Computed values

Within r2SCAN+rVV10 shifted to the HSE06 gap, monoclinic Sm2LaK3S6 [C2/m] is found to have a refractive index at 589 nm (perpendicular to the ab plane) of 2.17, a refractive index at 589 nm (along a) of 2.31 and a refractive index at 589 nm (along b) of 2.31.